First-principles data

[DFT (PBEsol)] intermetallic Ta4Rh (#87): volume of the conventional unit cell (Z = 2) = 167.8 Å³, volume per atom = 16.78 Å³
[SevenNet-0 (machine-learned potential)] intermetallic La7Al (#225): volume of the conventional unit cell = 1081 Å³, number of formula units Z = 4, volume per atom = 33.80 Å³
[r2SCAN meta-GGA] intermetallic YbPd5Ga2 (#139): volume of the conventional unit cell (Z = 2) = 252.2 Å³, volume per atom = 15.76 Å³
[PET-OMAD-S (machine-learned potential)] tetragonal perovskite SrHfO3: volume of the conventional unit cell (20 atoms) = 268.6 Å³, volume per atom = 13.43 Å³
[r2SCAN meta-GGA] intermetallic Ba4Mg4Cu3Ag (#107): volume of the conventional unit cell = 737.6 Å³, number of formula units Z = 2
[OFR2] SrNi2As2 (strontium nickel arsenide) (#139): volume of the conventional unit cell = 176.0 Å³, number of atoms in the cell = 10
[DFT (PBEsol)] Be3 Pb3 S2 Se4 (#8): volume of the conventional unit cell (Z = 2) = 582.3 Å³
[SG4] Mg2HgZn5S8 (magnesium mercury zinc sulfide) (#156): volume of the conventional unit cell = 331.1 Å³, number of formula units Z = 1
[r2SCAN meta-GGA] double perovskite Ba2MnMoO6 (#225): volume of the conventional unit cell = 548.0 Å³, number of atoms in the cell = 40
[TPSS] GaAlSb2 (gallium aluminum antimonide) (#115): volume of the conventional unit cell = 118.7 Å³, number of atoms in the cell = 4, volume per atom = 29.66 Å³
[r2SCAN+rVV10] intermetallic LiCaBi (#62): volume of the conventional unit cell (12 atoms) = 307.4 Å³
[MS0] Sc2GaAlO6 (scandium gallium aluminum oxide) (#148): volume of the conventional unit cell (hexagonal axes, 30 atoms) = 309.8 Å³
[r2SCAN meta-GGA] Nb6SnBi (Pm-3): volume of the conventional unit cell (Z = 1) = 151.5 Å³, volume per atom = 18.94 Å³
[r2SCAN meta-GGA] intermetallic RhIr2Sn3 (#26): volume of the conventional unit cell (12 atoms) = 236.9 Å³
[MACE-MPA-0 (machine-learned potential)] intermetallic LiZrNiIn (#215): volume of the conventional unit cell = 267.9 Å³, number of atoms in the cell = 16
[r2SCAN meta-GGA] Y3ScSi3 (yttrium scandium silicide) (#193): volume of the conventional unit cell = 369.5 Å³, number of formula units Z = 2
[r2SCAN+rVV10] Cl5 Ga3 O1 (#2): volume of the conventional unit cell = 446.6 Å³, number of formula units Z = 2
[PBE+U] EuReBC (Pmmn): volume of the conventional unit cell (Z = 4) = 230.4 Å³, volume per atom = 14.40 Å³
[r2SCAN+rVV10] Tl4CaTe3 (thallium calcium telluride) (#140): volume of the conventional unit cell = 1018 Å³, number of formula units Z = 4, volume per atom = 31.80 Å³
[DFT-LDA] Ni3S2 (R32): volume of the conventional unit cell (hexagonal axes, Z = 3) = 186.0 Å³
[r2SCAN meta-GGA] SnV6O12 (tin vanadium oxide) (#148): volume of the conventional unit cell (hexagonal axes) = 569.4 Å³, number of formula units Z = 3
[mBEEF] intermetallic Nb3Co (#225): volume of the conventional unit cell = 248.8 Å³, number of formula units Z = 4, volume per atom = 15.55 Å³
[DFT (PBEsol)] GaAlP2 (gallium aluminum phosphide) (#156): volume of the conventional unit cell = 243.5 Å³, number of formula units Z = 3
[MACE-MPA-0 (machine-learned potential)] intermetallic MoCoAl2 (#123): volume of the conventional unit cell (Z = 1) = 53.15 Å³
[rVV10] GaSbSe4 (P-42c): volume of the conventional unit cell (12 atoms) = 390.7 Å³
[DFT (PBEsol)] Ag2 Ge1 Hg1 S2 Te2 (#5): volume of the conventional unit cell = 426.1 Å³, number of atoms in the cell = 16
[r2SCAN meta-GGA] BaZnO2 (barium zinc oxide) (#63): volume of the conventional unit cell = 247.8 Å³, number of formula units Z = 4
[r2SCAN+rVV10] BiI (bismuth iodide) (#216): volume of the conventional unit cell (Z = 4) = 411.9 Å³
[rVV10] C8H6BrN3O2 (P-1): volume of the conventional unit cell = 425.6 Å³, number of formula units Z = 2, volume per atom = 10.64 Å³
[DFT (PBE)] MgBe2As2 (magnesium beryllium arsenide) (#164): volume of the conventional unit cell (5 atoms) = 80.40 Å³, volume per atom = 16.08 Å³
[r2SCAN meta-GGA] chalcopyrite MgSiN2: volume of the conventional unit cell (16 atoms) = 169.0 Å³, volume per atom = 10.56 Å³
[DFT (PBEsol)] B1 H5 Mg1 (#15): volume of the conventional unit cell (28 atoms) = 234.5 Å³